Calculated properties

* ReO3-type FeF$_3$ (Pm-3m): DFT-r2SCAN volume of the unit cell (4 atoms) 57.43 Å³